{"formula": "AuV2Te6", "sg": "C2/m", "xc": "r²SCAN+rVV10", "worst-axis ρ_0λ [×10⁻¹⁶ Ω m²]": 142}